* Ba13Sn8Si6As22 (space group I-42m), Sb on Sn's site, in the growth that favours it most: r2SCAN+rVV10 with HSE06 band edges (remark: further charges may be stable) defect formation energy with EF halfway between the VBM and CBM 0.38 eV
* Pm-3m TbHg(110) on Ima2 Ca2Ga2O5(010): r2SCAN+rVV10 (remark: this method failed a lab check: work of separation) W_sep 2.39 J m⁻²
* PtS (space group P42/mmc), electrons: r2SCAN with spin–orbit coupling (remark: The undoped crystal's own electrons and holes change the coefficient by 10 μV/K or more up to 10¹⁸ per cm³ at 600 K and up to 10¹⁹ at 900 K, and the second set's often at heavier doping and lower temperature too. Those values hang on the gap, and on giving electrons and holes the same relaxation time. r2SCAN usually makes a gap too narrow. HSE06 gives these bands a gap of 1.48 eV) maximum PF/τ at 300 K 16 ×10¹⁰ W/(m K² s), maximum PF/τ at 600 K 44 ×10¹⁰ W/(m K² s), maximum PF/τ at 900 K 77 ×10¹⁰ W/(m K² s)
* orthorhombic Pd3S (space group Cmcm): r2SCAN with spin–orbit coupling (remark: The undoped crystal's own electrons and holes change the coefficient by 10 μV/K or more up to 10²¹ per cm³ at 300 K, up to 10²¹ at 600 K and up to 10²¹ at 900 K, and the second set's often at heavier doping and lower temperature too. Those values, of which some even have their sign reversed, hang on the overlap, and on giving electrons and holes the same relaxation time. r2SCAN can close a real gap. HSE06 gives these bands no gap) intrinsic c-axis conductivity per unit relaxation time (σc/τ) at T = 300 K 100 ×10¹⁸ per Ω m s, intrinsic c-axis conductivity per unit relaxation time (σc/τ) at T = 600 K 110 ×10¹⁸ per Ω m s, intrinsic c-axis conductivity per unit relaxation time (σc/τ) at T = 900 K 130 ×10¹⁸ per Ω m s
* monoclinic RbCa2NpBr8 (space group P2/m): r2SCAN+U centroid of the occupied Br 4p PDOS (E_VBM = 0) -2.16 eV
* orthorhombic SrPb2NpO8 (space group Cmmm): r2SCAN shifted to the HSE06 gap refractive index in the long-wavelength limit 2.18, high-frequency dielectric constant ε∞ 4.77, RI at 589 nm 2.30, long-wavelength Δn 0.177, birefringence at a wavelength of 589 nm 0.196, optical absorption edge at 1 μm⁻¹ (direct transitions only) 2.57 eV
* orthorhombic Y4SnAsS2 (space group Imma): DFT (r2SCAN) interband part of Im ε(ω) at a photon energy of 0.5 eV 10, interband part of Im ε(ω) at a photon energy of 0.75 eV 7.1, interband part of Im ε(ω) at a photon energy of 1 eV 6.7, interband part of Im ε(ω) at a photon energy of 1.25 eV 9.0, interband part of Im ε(ω) at a photon energy of 1.5 eV 8.6, interband part of Im ε(ω) at a photon energy of 2 eV 8.0
* monoclinic Ca2Ir2InGa3 (space group Cm): DFT (r2SCAN) 400–700 nm absorption cross section per volume of a sphere in water in the small-particle limit 21 μm²/μm³, 700–1350 nm absorption cross section per volume of a sphere in water in the small-particle limit 5.9 μm²/μm³
* hexagonal Ti3Rh3Ge2Si (space group P-62m): DFT (r2SCAN) ρ × λ (worst axis) 21.6 ×10⁻¹⁶ Ω m²
* tetragonal Ti2MoGe (space group P4/mmm): DFT (r2SCAN) DOS(EF) 0.48 per eV per atom
* monoclinic AsSeS (space group P2_1), mobile electrons: r2SCAN with spin–orbit coupling (remark: The undoped crystal's own electrons and holes change the coefficient by 10 μV/K or more up to 10¹⁸ per cm³ at 900 K, and the second set's often at heavier doping and lower temperature too. Those values hang on the gap, and on giving electrons and holes the same relaxation time. r2SCAN usually makes a gap too narrow. HSE06 gives these bands a gap of 1.90 eV) Seebeck coefficient at 900 K and a carrier concentration of 1e+18 cm⁻³ -711 μV/K, Seebeck coefficient at 900 K and a carrier concentration of 1e+19 cm⁻³ -524 μV/K, Seebeck coefficient at 900 K and a carrier concentration of 1e+20 cm⁻³ -327 μV/K, Seebeck coefficient at 900 K and a carrier concentration of 1e+21 cm⁻³ -142 μV/K
* orthorhombic Nb3C(021) (space group Pmmn): DFT (r2SCAN) work function φ 4.0 eV